DFT results

With PBE+D3(BJ), we obtain for CuInO2 (copper indium oxide) (P4mm, No. 99) a volume of the unit cell (Z = 1) of 49.05 Å³.